crystal	system	theory	remark	metastable triple acceptor level (2−/3−) above E_v [eV]	metastable triple acceptor level (2−/3−) below E_c [eV]
zinc blende gallium phosphide	Va_P defect	HSE06	v_P(-3) can rearrange into a lower defect; v_P can rearrange into a lower defect; a lower state of v_P(-3) may be missing	2.04	0.20